compound	space group	case	functional	remark	result
GdIn<sub>3</sub>	#221	-	r2SCAN meta-GGA	-	imaginary part of the interband dielectric function at 0.5 eV 84; imaginary part of the interband dielectric function at 0.75 eV 29; imaginary part of the interband dielectric function at 1 eV 38; imaginary part of the interband dielectric function at 1.25 eV 44; imaginary part of the interband dielectric function at 1.5 eV 37; imaginary part of the interband dielectric function at 2 eV 23
RbPuGeS3	P21/m	-	r2SCAN+rVV10	-	CBM effective mass 0.73 m0
AuRhTe2	R-3m	-	r2SCAN+rVV10	-	absorption cross section per unit volume of a small sphere in water from 400 to 700 nm 12 μm²/μm³; absorption cross section per unit volume of a small sphere in water from 700 to 1350 nm 2.3 μm²/μm³
Sr<sub>2</sub>CaPt	#62	-	r2SCAN meta-GGA	-	cell volume per atom 35.4 Å^3/atom
PtSnO<sub>4</sub>	#109	T = 600 K	r2SCAN meta-GGA	-	grain-interior phonon thermal conductivity parallel to a at 100 nm grain size 5.6 W m-1 K-1; phonon thermal conductivity in the b direction inside one 100 nm grain 5.6 W m-1 K-1; lattice thermal conductivity κ<sub>L</sub> of an individual 100 nm crystallite along the c axis 7.7 W m-1 K-1
Zr<sub>3</sub>AlS	#63	-	r2SCAN meta-GGA	-	formation energy from the elements -0.98 eV/atom
Ag<sub>4</sub>CuAl<sub>2</sub>F<sub>12</sub>	#2	-	r2SCAN+rVV10	-	formation energy from the elements -2.42 eV/atom
Y<sub>2</sub>ScAu	#44	(100) face, 7.1 Å thick layer	GGA-PBEsol	-	density of states N(E) averaged over approximately E<sub>F</sub> ± 0.2 eV 1.086 states/eV per atom
La2Ag4InAl3	P-4m2	-	r2SCAN meta-GGA	-	shortest Ag–Al distance 2.56 Å; shortest Ag–In distance 2.74 Å; shortest La–Ag distance 3.40 Å
PdGeS	#29	electron transport	HSE06 + spin-orbit coupling	-	S at carrier concentration 1e+18 cm⁻³ and T = 300 K -374 μV K⁻¹; S at carrier concentration 1e+19 cm⁻³ and T = 300 K -191 μV K⁻¹; S at carrier concentration 1e+20 cm⁻³ and T = 300 K -65 μV K⁻¹; S at carrier concentration 1e+21 cm⁻³ and T = 300 K -32 μV K⁻¹
CaAuIn	#62	(100) face, 7.3 Å thick layer	HSE12	doubtful: it includes the strain energy of another functional's geometry	E<sub>surf</sub> 0.91 J m⁻²
Cd2HgZnTe4	Cm	+1.5% shear strain between [001] and [010]	GGA-PBEsol	-	E<sub>strain</sub> 0.414 meV/atom; τ 0.269 GPa
Ba<sub>2</sub>CaCl<sub>6</sub>	#189	at the lattice parameters of Ba<sub>2</sub>SrCl<sub>6</sub>	PBE0-1/3+SOC	-	lowest zone-center optical phonon frequency (negative if imaginary) 50.81 cm-1
Rb3CoCl5	I4/mcm	-	r2SCAN+U+rVV10	-	cell volume per atom 29.3 Å^3/atom
Sr<sub>4</sub>SnTe<sub>5</sub>	#139	-	r2SCAN+rVV10	-	bulk modulus B<sub>0</sub> 38 GPa
monoclinic Zn3AsBr3	Pm, #6	-	r2SCAN+rVV10	-	E above hull 0.0 meV/atom; atomization energy per atom 2.52 eV/atom; crystal density 4.55 g/cm³
Ba<sub>5</sub>P<sub>9</sub>	#43	(100) face, outermost layer P, subsurface P, P and P	r2SCAN+rVV10	-	workfunction 4.17 eV
Zn<sub>2</sub>Ta<sub>2</sub>NF<sub>11</sub>	#67	-	HSE06 hybrid DFT	-	calculated E<sub>g</sub>^dir 5.09 eV; calculated band gap with SOC 5.01 eV; crystal density 4.73 g/cm³; formation energy ΔE<sub>cp</sub> relative to the most competing phases 32 meV/atom
MoSeCl<sub>3</sub>	#15	-	r2SCAN+U+rVV10	-	lattice vibrational free energy at 50 K 34 meV/atom; lattice vibrational free energy at 100 K 30 meV/atom; lattice vibrational free energy at 200 K 11 meV/atom; lattice vibrational free energy at 298 K -18 meV/atom; lattice vibrational free energy at 600 K -150 meV/atom; lattice vibrational free energy at 1000 K -384 meV/atom
wolframite InNbO<sub>4</sub>	-	Nb on the In site	r2SCAN with HSE06 band edges	-	photoluminescence linewidth at 300 K for recombination of a valence-band hole with the defect in charge state +1 0.55 eV
La<sub>2</sub>VRh<sub>3</sub>As<sub>4</sub>	#115	-	r2SCAN meta-GGA	-	single-crystal elastic constant C11 200 GPa; single-crystal elastic constant C12 83.4 GPa; single-crystal elastic constant C13 99.9 GPa; single-crystal elastic constant C33 187 GPa; single-crystal elastic constant C44 59.4 GPa; single-crystal elastic constant C66 43.0 GPa
ScMgRh<sub>2</sub>Ga<sub>2</sub>	#164	-	r2SCAN meta-GGA	-	reflectivity (450 nm) 52 %; reflectivity (550 nm) 54 %; reflectivity (633 nm) 56 %; reflectivity (650 nm) 56 %
Ba<sub>2</sub>ZnO<sub>3</sub>	#15	Ba vacancy, 8f (0.23, 0.21, 0.35), growth conditions giving the lowest defect formation energy	r2SCAN with HSE06 band edges	further charges may be stable	E<sub>form</sub> (E<sub>F</sub> at midgap) -0.12 eV
Sr<sub>4</sub>Rh	#64	-	r2SCAN meta-GGA	-	phonon energy at which the cumulative resistivity at 77 K reaches 50% of its total 7.9 meV
CsCl-type PdBe	-	-	r2SCAN meta-GGA	-	single-crystal elastic constant C11 190 GPa; single-crystal elastic constant C12 189 GPa; single-crystal elastic constant C44 86.6 GPa
ZnSnAsP	I212121	at 300 K	r2SCAN meta-GGA	-	ω at 50% κ<sub>ph</sub> accumulation 35 cm-1; ω at 90% κ<sub>ph</sub> accumulation 83 cm-1
GaTeS<sub>3</sub>	#14	T = 300 K	r2SCAN+rVV10	-	v<sub>median</sub> of heat carriers along the axis of largest κ 1.2 km s⁻¹; median relaxation time of heat-carrying phonons along the highest-κ direction 6.4 ps
Na<sub>2</sub>Y<sub>2</sub>HfSe<sub>6</sub>	#12	-	r2SCAN+rVV10	-	electron effective mass along the b axis 0.45 m0; m<sub>n</sub>* at 9° to the bc-plane normal 0.56 m0; electron mass 9° off the c-axis 0.94 m0
NaTiP<sub>2</sub>O<sub>7</sub>	#14	-	r2SCAN+U	-	Bader volume averaged over Na sites 9.2 Å3; Bader volume averaged over Ti sites 8.1 Å3; Bader volume averaged over P sites 2.8 Å3; Bader volume averaged over O sites 15.8 Å3
NbSiSb	#129	-	HSE06 hybrid DFT	-	lowest zone-center optical phonon frequency (negative if imaginary) 113.7 cm-1
ScCoSb	#216	-	r2SCAN meta-GGA	-	mean local plus induced spin moment per Co atom 0.86 μB
Sr<sub>7</sub>CaMn<sub>4</sub>Fe<sub>4</sub>O<sub>24</sub>	#160	-	r2SCAN+U	-	net magnetic moment μ 0.56 μB/atom